First-principles data

Gd₃(BO₃)₂F₃ (C2/c), temp. 300 K; r2SCAN meta-GGA; median mean free path (MFP) of heat-conducting phonons: 16 nm; median heat-carrier speed: 2.7 km/s; median phonon scattering time for heat-carrying modes: 5.6 ps
Mn₄Ge (C2/m), (201̄) surface plane; r2SCAN meta-GGA; work function φ: 4.29 eV